DFT results

r²SCAN gives the (1 1 0) surface plane of B2 MnNi [Pm-3m, No. 221] (top layer MnNi, then MnNi) an electron work function of 4.59 eV.
r²SCAN predicts that tetragonal HfNb2Ga2 [P4/mbm, No. 127] has an interband imaginary permittivity ε″ at 0.5 eV of 32, an interband imaginary permittivity ε″ at 0.75 eV of 27, an interband imaginary permittivity ε″ at 1 eV of 22, an interband imaginary permittivity ε″ at 1.25 eV of 23, an interband imaginary permittivity ε″ at 1.5 eV of 18 and an interband imaginary permittivity ε″ at 2 eV of 16.
HSE predicts that monoclinic C13H19NO3 [P2_1, No. 4] has a calculated min. direct gap of 4.60 eV and a calculated electronic band gap Eg with SOC included of 4.52 eV.
r²SCAN gives Al2GeSe [I-42d] (at 600 K) a cubic anharmonic force as a percentage of the harmonic force at classical thermal displacements of 25, a percent 4-phonon contribution to τ⁻¹ of heat-carrying phonons of 18 and a coherences' conductivity κC as a percentage of total lattice thermal conductivity of 3.
r²SCAN predicts that the (0 0 1) surface plane of monoclinic NbMn2P12 [C2/c, No. 15] (top layer P, then Mn, from the bulk band edges) has a valence band maximum below the vacuum level of 4.98 eV.
r²SCAN+rVV10 gives R3m NiS(10-11) on Fm-3m Li2Se(111) (remark: this method failed a lab check: work of separation) a work of separation (WoS) of 0.339 J/m².
optPBE-vdW predicts that boron-site selenium in hexagonal Pt3B [P6_322, No. 182] (sublattice concentration 1/6) (remark: doubtful) has a substitution energy E_sub of 1.98 eV.
r²SCAN predicts that La2Cu4InAl3 [P-4m2] has a maximum ρλ over the transport axes of 15.6 ×10⁻¹⁶ Ω m².
r²SCAN gives tetragonal Sr4F9 [I4/mmm, No. 139] an absolute energy difference between the majority- and minority-spin VBMs of 0.03 eV.
r²SCAN+U gives hexagonal indium manganite [P6_3cm, No. 185] (600 K) a lattice thermal conductivity along the a axis of 2.8 W/m-K, a κ_lat (b axis) of 2.8 W/m-K and a c-axis lattice thermal conductivity of 3.7 W/m-K.
r²SCAN gives cubic Y4Pd12Zn [Im-3m, No. 229] a plasma frequency ωp of 3.04 eV, an rms band velocity at the Fermi level of 6.42 ×10⁵ m/s and a figure of merit ρ0λ of 36.3 ×10⁻¹⁶ Ω m².
r²SCAN gives tetragonal Co5Pt4 [I4/mmm, No. 139] a Co 3d partial density of states at the Fermi level per eV per Co atom of 0.59 and a Pt 5d partial density of states at the Fermi level per eV per Pt atom of 0.31.